formula & symmetry & functional & result \\
\hline
HfN & F-43m & DFT (LDA) & unit cell volume (8 atoms) 112.9 Å³; volume per atom 14.11 Å³ \\
TaTiRu2 & P4/mmm & SevenNet-0 (machine-learned potential) & conventional cell volume 61.55 Å³; number of atoms in the cell 4; volume per atom 15.39 Å³ \\